Calculated properties

AgPd<sub>2</sub>H<sub>2</sub> (space group I4/mmm) by a learned potential, harmonic, on a structure that the potential relaxed and DFT didn't => MLIP ratio of the top to the bottom of the first phonon gap (1 if gapless) 1.32, zero-point vibrational energy (ZPVE) from a machine-learning interatomic potential 50.0 meV per atom, vibrational entropy at 298 K by a learned potential 136.0 J/(mol K)
LiOH·H<sub>2</sub>O (space group Cm) by PET-MAD, harmonic (on a structure that the potential relaxed and DFT didn't) => MLIP ratio of the top to the bottom of the first phonon gap (1 if gapless) 1.05, zero-point vibrational energy (ZPVE) from a machine-learning interatomic potential 188.3 meV per atom, vibrational entropy at 298 K by a learned potential 82.8 J/(mol K), harmonic phonon heat capacity at 298 K calculated with a machine-learned potential 79.8 J/(mol K); vs lab value: LiOH(H2O) (C2/m): standard entropy = 71.4 J/(mol K) (298.15 K, low-temperature calorimetry), heat capacity = 79.5 J/(mol K) (298 K)
Ba<sub>3</sub>GeO (space group R-3c), element: Ba by PET-OMAD, harmonic, on a structure that the potential relaxed and DFT didn't => MLIP ratio of the top to the bottom of the first phonon gap (1 if gapless) 1.11, zero-point vibrational energy (ZPVE) from a machine-learning interatomic potential 20.5 meV per atom, vibrational entropy at 298 K by a learned potential 233.0 J/(mol K), Ba phonon band center (MLIP) 75 cm^-1, MLIP-predicted mean force constant ⟨k⟩ of Ba atoms 57 N/m
HfCrRbF<sub>7</sub> (space group Amm2), element: Cr by PET-OMat, harmonic (on a structure that the potential relaxed and DFT didn't) => MLIP ratio of the top to the bottom of the first phonon gap (1 if gapless) 1.06, zero-point vibrational energy (ZPVE) from a machine-learning interatomic potential 44.1 meV per atom, vibrational entropy at 298 K by a learned potential 303 J/(mol K), harmonic phonon heat capacity at 298 K calculated with a machine-learned potential 217 J/(mol K), Cr phonon band center (MLIP) 210 cm^-1
NbNaO<sub>2</sub> (space group P6<sub>3</sub>/mmc) by PET-MAD, harmonic (on a structure that the potential relaxed and DFT didn't) => MLIP ratio of the top to the bottom of the first phonon gap (1 if gapless) 1.23, zero-point vibrational energy (ZPVE) from a machine-learning interatomic potential 64.3 meV per atom, vibrational entropy at 298 K by a learned potential 69.2 J/(mol K), harmonic phonon heat capacity at 298 K calculated with a machine-learned potential 78.4 J/(mol K)
HgNa<sub>2</sub>Ge (space group Cmcm), element: Na by PET-OMAD, harmonic, on a structure that the potential relaxed and DFT didn't => MLIP ratio of the top to the bottom of the first phonon gap (1 if gapless) 1, zero-point vibrational energy (ZPVE) from a machine-learning interatomic potential 20.1 meV per atom, vibrational entropy at 298 K by a learned potential 180.4 J/(mol K), Na phonon band center (MLIP) 125 cm^-1, MLIP-predicted mean force constant ⟨k⟩ of Na atoms 23 N/m, √⟨u²⟩ per Cartesian direction for Na at T = 0 K (machine-learned force field) 0.0809 Å
Au<sub>3</sub>Na<sub>2</sub>Si (space group R-3m), element: Si by a learned potential, harmonic, on a structure that the potential relaxed and DFT didn't => MLIP ratio of the top to the bottom of the first phonon gap (1 if gapless) 1.05, zero-point vibrational energy (ZPVE) from a machine-learning interatomic potential 25.2 meV per atom, vibrational entropy at 298 K by a learned potential 240.0 J/(mol K), Si phonon band center (MLIP) 218 cm^-1, √⟨u²⟩ per Cartesian direction for Si at T = 298 K (machine-learned force field) 0.101 Å
CoTiSb (space group F-43m), element: Sb, at: X by a learned potential, harmonic, on a structure that the potential relaxed and DFT didn't => MLIP ratio of the top to the bottom of the first phonon gap (1 if gapless) 1.14, zero-point vibrational energy (ZPVE) from a machine-learning interatomic potential 39.2 meV per atom, vibrational entropy at 298 K by a learned potential 81.9 J/(mol K), frequency of the softest phonon mode at X predicted by a machine-learned potential (negative if unstable) 115 cm^-1, Sb phonon band center (MLIP) 163 cm^-1, √⟨u²⟩ per Cartesian direction for Sb at T = 298 K (machine-learned force field) 0.061 Å
ZnMn4Fe2O7 (space group C2/m), element: Fe by PET-OMat, harmonic, on a structure that the potential relaxed and DFT didn't => MLIP ratio of the top to the bottom of the first phonon gap (1 if gapless) 1, zero-point vibrational energy (ZPVE) from a machine-learning interatomic potential 48.2 meV per atom, vibrational entropy at 298 K by a learned potential 335 J/(mol K), Fe phonon band center (MLIP) 191 cm^-1, MLIP-predicted mean force constant ⟨k⟩ of Fe atoms 135 N/m
Ga<sub>4</sub>Ti<sub>3</sub> (space group I4/mmm) by PET-MAD, harmonic (on a structure that the potential relaxed and DFT didn't) => MLIP ratio of the top to the bottom of the first phonon gap (1 if gapless) 1, zero-point vibrational energy (ZPVE) from a machine-learning interatomic potential 33.5 meV per atom, vibrational entropy at 298 K by a learned potential 224.0 J/(mol K), harmonic phonon heat capacity at 298 K calculated with a machine-learned potential 162.4 J/(mol K)
LiMgNiH6 (space group F-43m), element: H by PET-MAD, harmonic (on a structure that the potential relaxed and DFT didn't) => MLIP ratio of the top to the bottom of the first phonon gap (1 if gapless) 1.17, zero-point vibrational energy (ZPVE) from a machine-learning interatomic potential 149.0 meV per atom, vibrational entropy at 298 K by a learned potential 92.7 J/(mol K), harmonic phonon heat capacity at 298 K calculated with a machine-learned potential 104.4 J/(mol K), H phonon band center (MLIP) 1082 cm^-1, √⟨u²⟩ per Cartesian direction for H at T = 298 K (machine-learned force field) 0.158 Å
ordered BaZr<sub>0.5</sub>Ti<sub>0.5</sub>O<sub>3</sub> (space group Fm-3m) by a learned potential, harmonic, on a structure that the potential relaxed and DFT didn't => MLIP ratio of the top to the bottom of the first phonon gap (1 if gapless) 1.39, zero-point vibrational energy (ZPVE) from a machine-learning interatomic potential 56.4 meV per atom, vibrational entropy at 298 K by a learned potential 112.5 J/(mol K)
WTeO<sub>6</sub> (space group P2<sub>1</sub>/c), element: Te by a learned potential, harmonic, on a structure that the potential relaxed and DFT didn't => MLIP ratio of the top to the bottom of the first phonon gap (1 if gapless) 1.19, zero-point vibrational energy (ZPVE) from a machine-learning interatomic potential 77.5 meV per atom, vibrational entropy at 298 K by a learned potential 135.2 J/(mol K), Te phonon band center (MLIP) 263 cm^-1, √⟨u²⟩ per Cartesian direction for Te at T = 298 K (machine-learned force field) 0.053 Å
Rh<sub>4</sub>Y<sub>13</sub>Sb<sub>9</sub>Te<sub>4</sub> (space group R3) by a learned potential, harmonic, on a structure that the potential relaxed and DFT didn't => MLIP ratio of the top to the bottom of the first phonon gap (1 if gapless) 1, zero-point vibrational energy (ZPVE) from a machine-learning interatomic potential 23.9 meV per atom, vibrational entropy at 298 K by a learned potential 1173 J/(mol K)
Rh<sub>2</sub>LaSb<sub>2</sub> (space group P4/nmm), element: La by a learned potential, harmonic, on a structure that the potential relaxed and DFT didn't => MLIP ratio of the top to the bottom of the first phonon gap (1 if gapless) 1, zero-point vibrational energy (ZPVE) from a machine-learning interatomic potential 25.7 meV per atom, vibrational entropy at 298 K by a learned potential 191.5 J/(mol K), La phonon band center (MLIP) 96 cm^-1, √⟨u²⟩ per Cartesian direction for La at T = 298 K (machine-learned force field) 0.087 Å
KCd4As3 (space group P4/mmm), element: K by PET-MAD, harmonic (on a structure that the potential relaxed and DFT didn't) => MLIP ratio of the top to the bottom of the first phonon gap (1 if gapless) 1, zero-point vibrational energy (ZPVE) from a machine-learning interatomic potential 18.8 meV per atom, vibrational entropy at 298 K by a learned potential 375.2 J/(mol K), harmonic phonon heat capacity at 298 K calculated with a machine-learned potential 194.4 J/(mol K), K phonon band center (MLIP) 71 cm^-1, √⟨u²⟩ per Cartesian direction for K at T = 298 K (machine-learned force field) 0.211 Å
Pt<sub>2</sub>YNaAs<sub>2</sub> (space group P6<sub>3</sub>/mmc) by a learned potential, harmonic, on a structure that the potential relaxed and DFT didn't => MLIP ratio of the top to the bottom of the first phonon gap (1 if gapless) 1.12, zero-point vibrational energy (ZPVE) from a machine-learning interatomic potential 24.4 meV per atom, vibrational entropy at 298 K by a learned potential 244.8 J/(mol K)
GdYH3 (space group Fd-3m) by PET-OMat, harmonic (on a structure that the potential relaxed and DFT didn't) => MLIP ratio of the top to the bottom of the first phonon gap (1 if gapless) 1.08, zero-point vibrational energy (ZPVE) from a machine-learning interatomic potential 122.6 meV per atom, vibrational entropy at 298 K by a learned potential 84.0 J/(mol K), harmonic phonon heat capacity at 298 K calculated with a machine-learned potential 62.0 J/(mol K)
ordered K<sub>0.25</sub>Na<sub>0.75</sub>CaBO<sub>3</sub> (space group R3) by a learned potential, harmonic, on a structure that the potential relaxed and DFT didn't => MLIP ratio of the top to the bottom of the first phonon gap (1 if gapless) 1.02, zero-point vibrational energy (ZPVE) from a machine-learning interatomic potential 84.0 meV per atom, vibrational entropy at 298 K by a learned potential 117.0 J/(mol K)
Ru<sub>2</sub>BaSb<sub>2</sub> (space group I4/mmm), element: Sb by a learned potential, harmonic, on a structure that the potential relaxed and DFT didn't => MLIP ratio of the top to the bottom of the first phonon gap (1 if gapless) 1, zero-point vibrational energy (ZPVE) from a machine-learning interatomic potential 27.3 meV per atom, vibrational entropy at 298 K by a learned potential 186.5 J/(mol K), Sb phonon band center (MLIP) 153 cm^-1, √⟨u²⟩ per Cartesian direction for Sb at T = 298 K (machine-learned force field) 0.080 Å
BaAg<sub>4</sub>Te<sub>3</sub> (space group P4/mmm), element: Ba by PET-MAD, harmonic (on a structure that the potential relaxed and DFT didn't) => MLIP ratio of the top to the bottom of the first phonon gap (1 if gapless) 1, zero-point vibrational energy (ZPVE) from a machine-learning interatomic potential 13.9 meV per atom, vibrational entropy at 298 K by a learned potential 427.2 J/(mol K), harmonic phonon heat capacity at 298 K calculated with a machine-learned potential 196.8 J/(mol K), Ba phonon band center (MLIP) 67 cm^-1, √⟨u²⟩ per Cartesian direction for Ba at T = 298 K (machine-learned force field) 0.137 Å
OsV<sub>3</sub>Hf<sub>2</sub> (space group R-3m) by PET-MAD, harmonic (on a structure that the potential relaxed and DFT didn't) => MLIP ratio of the top to the bottom of the first phonon gap (1 if gapless) 1, zero-point vibrational energy (ZPVE) from a machine-learning interatomic potential 29.3 meV per atom, vibrational entropy at 298 K by a learned potential 206.4 J/(mol K), harmonic phonon heat capacity at 298 K calculated with a machine-learned potential 141.6 J/(mol K)
LiHoC<sub>2</sub>N<sub>4</sub> (space group C2/m) by a learned potential, harmonic, on a structure that the potential relaxed and DFT didn't => MLIP ratio of the top to the bottom of the first phonon gap (1 if gapless) 1.1, zero-point vibrational energy (ZPVE) from a machine-learning interatomic potential 104.5 meV per atom, vibrational entropy at 298 K by a learned potential 144.8 J/(mol K)
Sn<sub>4</sub>Ga<sub>2</sub>Sr (space group Amm2), element: Sr by PET-MAD, harmonic (on a structure that the potential relaxed and DFT didn't) => MLIP ratio of the top to the bottom of the first phonon gap (1 if gapless) 1, zero-point vibrational energy (ZPVE) from a machine-learning interatomic potential 22.1 meV per atom, vibrational entropy at 298 K by a learned potential 301.0 J/(mol K), harmonic phonon heat capacity at 298 K calculated with a machine-learned potential 168.7 J/(mol K), Sr phonon band center (MLIP) 74 cm^-1, √⟨u²⟩ per Cartesian direction for Sr at T = 298 K (machine-learned force field) 0.149 Å
TlInSe2 (space group I-4m2), element: Tl by a learned potential, harmonic, on a structure that the potential relaxed and DFT didn't => MLIP ratio of the top to the bottom of the first phonon gap (1 if gapless) 1.41, zero-point vibrational energy (ZPVE) from a machine-learning interatomic potential 19.8 meV per atom, vibrational entropy at 298 K by a learned potential 191.2 J/(mol K), Tl phonon band center (MLIP) 40 cm^-1, √⟨u²⟩ per Cartesian direction for Tl at T = 298 K (machine-learned force field) 0.174 Å
CdCuKS<sub>2</sub> (space group I-4m2), element: Cu by a learned potential, harmonic, on a structure that the potential relaxed and DFT didn't => MLIP ratio of the top to the bottom of the first phonon gap (1 if gapless) 1.12, zero-point vibrational energy (ZPVE) from a machine-learning interatomic potential 26.2 meV per atom, vibrational entropy at 298 K by a learned potential 202.0 J/(mol K), Cu phonon band center (MLIP) 72 cm^-1, √⟨u²⟩ per Cartesian direction for Cu at T = 298 K (machine-learned force field) 0.211 Å
SnRe3As4P2 (space group I4/mmm), element: Sn by a learned potential, harmonic, on a structure that the potential relaxed and DFT didn't => MLIP ratio of the top to the bottom of the first phonon gap (1 if gapless) 1.04, zero-point vibrational energy (ZPVE) from a machine-learning interatomic potential 39.3 meV per atom, vibrational entropy at 298 K by a learned potential 275 J/(mol K), Sn phonon band center (MLIP) 160 cm^-1, √⟨u²⟩ per Cartesian direction for Sn at T = 298 K (machine-learned force field) 0.062 Å
RhLi<sub>2</sub>Si<sub>3</sub> (space group P6<sub>3</sub>/mmc), element: Si by a learned potential, harmonic, on a structure that the potential relaxed and DFT didn't => MLIP ratio of the top to the bottom of the first phonon gap (1 if gapless) 1.07, zero-point vibrational energy (ZPVE) from a machine-learning interatomic potential 49.0 meV per atom, vibrational entropy at 298 K by a learned potential 135.0 J/(mol K), Si phonon band center (MLIP) 281 cm^-1, √⟨u²⟩ per Cartesian direction for Si at T = 298 K (machine-learned force field) 0.078 Å
Na3GaGeO5 (space group Pna21) by a learned potential, harmonic, on a structure that the potential relaxed and DFT didn't => MLIP ratio of the top to the bottom of the first phonon gap (1 if gapless) 1.03, zero-point vibrational energy (ZPVE) from a machine-learning interatomic potential 64.7 meV per atom, vibrational entropy at 298 K by a learned potential 209 J/(mol K)
Rh2Sn (space group Pnma), element: Sn by a learned potential, harmonic, on a structure that the potential relaxed and DFT didn't => MLIP ratio of the top to the bottom of the first phonon gap (1 if gapless) 1, zero-point vibrational energy (ZPVE) from a machine-learning interatomic potential 28.3 meV per atom, vibrational entropy at 298 K by a learned potential 105.3 J/(mol K), Sn phonon band center (MLIP) 156 cm^-1, √⟨u²⟩ per Cartesian direction for Sn at T = 298 K (machine-learned force field) 0.071 Å
HfH2 (space group I4/mmm), element: H by PET-MAD, harmonic (on a structure that the potential relaxed and DFT didn't) => MLIP ratio of the top to the bottom of the first phonon gap (1 if gapless) 4.91, zero-point vibrational energy (ZPVE) from a machine-learning interatomic potential 156.0 meV per atom, vibrational entropy at 298 K by a learned potential 39.6 J/(mol K), harmonic phonon heat capacity at 298 K calculated with a machine-learned potential 29.4 J/(mol K), H phonon band center (MLIP) 1190 cm^-1, √⟨u²⟩ per Cartesian direction for H at T = 298 K (machine-learned force field) 0.130 Å
WScGdO<sub>6</sub> (space group P321) by a learned potential, harmonic, on a structure that the potential relaxed and DFT didn't => MLIP ratio of the top to the bottom of the first phonon gap (1 if gapless) 1.06, zero-point vibrational energy (ZPVE) from a machine-learning interatomic potential 67.8 meV per atom, vibrational entropy at 298 K by a learned potential 182.7 J/(mol K)